When rhombohedral TiNi (nitinol) in R-3m is calculated with MS0, the unit cell volume (hexagonal axes, 6 atoms) is 83.05 Å³. When zinc-blende beryllium sulfide is calculated with WC, the unit cell volume (Z = 4) is 114.1 Å³. When rhombohedral PbCdF6 in R-3 is calculated with r²SCAN+rVV10, the unit cell volume (hexagonal axes) is 355.7 Å³ and the number of atoms in the cell is 24. When orthorhombic ZrVRe in Imma is calculated with GGA-PBE, the unit cell volume is 205.2 Å³ and the number of atoms in the cell is 12. We ran DFT-LDA on tetragonal HfTaCd in P4/nmm and found that its unit cell volume is 113.7 Å³ and its number of formula units Z is 2. We ran GGA-PBEsol on orthorhombic InGa4Sb5 in Imm2 and found that its unit cell volume is 594.5 Å³, its number of formula units Z is 2 and its volume per atom is 29.73 Å³. We ran GGA-PBEsol on trigonal Ga2AlP3 in P3m1 and found that its unit cell volume (Z = 2) is 242.7 Å³ and its volume per atom is 20.23 Å³. We ran r2SCAN meta-GGA on orthorhombic Ba4P2S in Cmce and found that its unit cell volume is 1083 Å³ and its number of atoms in the cell is 28.